Calculated properties

crystal	space group	method	calculated band gap [eV]
LaZrSbO6	P312	vdW-DF-C09	2.8